r2SCAN+SOC gives electrons in BaHfN2 in P4/nmm a Seebeck coefficient α for a doping density of 1e+18/cm³ at 600 K of -527 μV/K, a Seebeck coefficient α for a doping density of 1e+19/cm³ at 600 K of -329 μV/K, a Seebeck coefficient α for a doping density of 1e+20/cm³ at 600 K of -143 μV/K and a Seebeck coefficient α for a doping density of 1e+21/cm³ at 600 K of -58 μV/K.
HSE06+SOC predicts that hole carriers in Rb2Si4O9 in P63/m, No. 176 has a Seebeck coefficient α for a doping density of 1e+18/cm³ at 600 K of 769 μV/K, a Seebeck coefficient α for a doping density of 1e+19/cm³ at 600 K of 570 μV/K, a Seebeck coefficient α for a doping density of 1e+20/cm³ at 600 K of 372 μV/K and a Seebeck coefficient α for a doping density of 1e+21/cm³ at 600 K of 178 μV/K.
HSE06+SOC gives electron carriers in NH4Al(CO3)(OH)2 (ammonium aluminum carbonate hydroxide) in Pnma, No. 62 a Seebeck coefficient α for a doping density of 1e+18/cm³ at 600 K of -532 μV/K, a Seebeck coefficient α for a doping density of 1e+19/cm³ at 600 K of -336 μV/K, a Seebeck coefficient α for a doping density of 1e+20/cm³ at 600 K of -159 μV/K and a Seebeck coefficient α for a doping density of 1e+21/cm³ at 600 K of -56 μV/K.
r2SCAN+SOC gives electrons in Zn4SeS3 in R3m a Seebeck coefficient α for a doping density of 1e+18/cm³ at 600 K of -367 μV/K, a Seebeck coefficient α for a doping density of 1e+19/cm³ at 600 K of -181 μV/K and a Seebeck coefficient α for a doping density of 1e+20/cm³ at 600 K of -57 μV/K.
HSE06+SOC gives hole carriers in C12H16Br2N2Na2O7S2 in C2, No. 5 (remark: The holes are so heavy that they may hop rather than move in bands, which the calculation assumes) a Seebeck coefficient α for a doping density of 1e+18/cm³ at 600 K of 782 μV/K, a Seebeck coefficient α for a doping density of 1e+19/cm³ at 600 K of 584 μV/K, a Seebeck coefficient α for a doping density of 1e+20/cm³ at 600 K of 384 μV/K and a Seebeck coefficient α for a doping density of 1e+21/cm³ at 600 K of 176 μV/K.
HSE06+SOC predicts that electron carriers in Ag2O3 (silver(III) oxide) in Fdd2, No. 43 has a Seebeck coefficient α for a doping density of 1e+18/cm³ at 600 K of -669 μV/K, a Seebeck coefficient α for a doping density of 1e+19/cm³ at 600 K of -471 μV/K, a Seebeck coefficient α for a doping density of 1e+20/cm³ at 600 K of -277 μV/K and a Seebeck coefficient α for a doping density of 1e+21/cm³ at 600 K of -104 μV/K.
r2SCAN+SOC gives hole carriers in mullite-type Al5O6(BO3) (remark: The holes are so heavy that they may hop rather than move in bands, which the calculation assumes) a Seebeck coefficient α for a doping density of 1e+18/cm³ at 600 K of 800 μV/K, a Seebeck coefficient α for a doping density of 1e+19/cm³ at 600 K of 602 μV/K, a Seebeck coefficient α for a doping density of 1e+20/cm³ at 600 K of 403 μV/K and a Seebeck coefficient α for a doping density of 1e+21/cm³ at 600 K of 201 μV/K.
r2SCAN+SOC predicts that electron carriers in CuScW2O8 in P-1, No. 2 (remark: The undoped crystal's own electrons and holes change the coefficient by 10 μV/K or more up to 10¹⁹ per cm³ at 900 K, and the second set's often at heavier doping and lower temperature too. Those values hang on the gap, and on giving electrons and holes the same relaxation time. r2SCAN usually makes a gap too narrow. HSE06 gives these bands a gap of 2.08 eV) has a Seebeck coefficient α for a doping density of 1e+18/cm³ at 600 K of -752 μV/K, a Seebeck coefficient α for a doping density of 1e+19/cm³ at 600 K of -554 μV/K, a Seebeck coefficient α for a doping density of 1e+20/cm³ at 600 K of -357 μV/K and a Seebeck coefficient α for a doping density of 1e+21/cm³ at 600 K of -168 μV/K.
r2SCAN+SOC predicts that electron carriers in Tl3VSe4 in I-43m, No. 217 has a Seebeck coefficient α for a doping density of 1e+18/cm³ at 600 K of -792 μV/K, a Seebeck coefficient α for a doping density of 1e+19/cm³ at 600 K of -594 μV/K, a Seebeck coefficient α for a doping density of 1e+20/cm³ at 600 K of -396 μV/K and a Seebeck coefficient α for a doping density of 1e+21/cm³ at 600 K of -200 μV/K.
DFT-HSE06 predicts that hole carriers in beta′-arsenic telluride has a Seebeck coefficient α for a doping density of 1e+18/cm³ at 600 K of 566 μV/K, a Seebeck coefficient α for a doping density of 1e+19/cm³ at 600 K of 420 μV/K, a Seebeck coefficient α for a doping density of 1e+20/cm³ at 600 K of 233 μV/K and a Seebeck coefficient α for a doping density of 1e+21/cm³ at 600 K of 95 μV/K.
r2SCAN+SOC gives electron carriers in NaInS2 in R-3m, No. 166 a Seebeck coefficient α for a doping density of 1e+18/cm³ at 600 K of -578 μV/K, a Seebeck coefficient α for a doping density of 1e+19/cm³ at 600 K of -381 μV/K, a Seebeck coefficient α for a doping density of 1e+20/cm³ at 600 K of -193 μV/K and a Seebeck coefficient α for a doping density of 1e+21/cm³ at 600 K of -64 μV/K.
r2SCAN+SOC predicts that hole carriers in SrNb6O16 in Amm2, No. 38 has a Seebeck coefficient α for a doping density of 1e+18/cm³ at 600 K of 724 μV/K, a Seebeck coefficient α for a doping density of 1e+19/cm³ at 600 K of 526 μV/K, a Seebeck coefficient α for a doping density of 1e+20/cm³ at 600 K of 328 μV/K and a Seebeck coefficient α for a doping density of 1e+21/cm³ at 600 K of 141 μV/K.
r2SCAN+SOC gives hole carriers in NbRhGe in F-43m, No. 216 (remark: The undoped crystal's own electrons and holes change the coefficient by 10 μV/K or more up to 10¹⁹ per cm³ at 900 K, and the second set's often at heavier doping and lower temperature too. Those values hang on the gap, and on giving electrons and holes the same relaxation time. HSE06 gives these bands a gap of 1.33 eV) a Seebeck coefficient α for a doping density of 1e+18/cm³ at 600 K of 720 μV/K, a Seebeck coefficient α for a doping density of 1e+19/cm³ at 600 K of 524 μV/K, a Seebeck coefficient α for a doping density of 1e+20/cm³ at 600 K of 334 μV/K and a Seebeck coefficient α for a doping density of 1e+21/cm³ at 600 K of 180 μV/K.
HSE06+SOC predicts that hole carriers in La2Zr2O7 (lanthanum zirconate) in Cmc21, No. 36 (remark: The holes are so heavy that they may hop rather than move in bands, which the calculation assumes) has a Seebeck coefficient α for a doping density of 1e+18/cm³ at 600 K of 824 μV/K, a Seebeck coefficient α for a doping density of 1e+19/cm³ at 600 K of 626 μV/K, a Seebeck coefficient α for a doping density of 1e+20/cm³ at 600 K of 428 μV/K and a Seebeck coefficient α for a doping density of 1e+21/cm³ at 600 K of 232 μV/K.
HSE06+SOC predicts that holes in AlF3 in Cmcm has a Seebeck coefficient α for a doping density of 1e+18/cm³ at 600 K of 818 μV/K, a Seebeck coefficient α for a doping density of 1e+19/cm³ at 600 K of 620 μV/K, a Seebeck coefficient α for a doping density of 1e+20/cm³ at 600 K of 422 μV/K and a Seebeck coefficient α for a doping density of 1e+21/cm³ at 600 K of 228 μV/K.
r2SCAN+SOC gives hole carriers in Ba3LaIrO6 in R-3c, No. 167 (remark: The holes are so heavy that they may hop rather than move in bands, which the calculation assumes) a Seebeck coefficient α for a doping density of 1e+18/cm³ at 600 K of 780 μV/K, a Seebeck coefficient α for a doping density of 1e+19/cm³ at 600 K of 582 μV/K, a Seebeck coefficient α for a doping density of 1e+20/cm³ at 600 K of 383 μV/K and a Seebeck coefficient α for a doping density of 1e+21/cm³ at 600 K of 178 μV/K.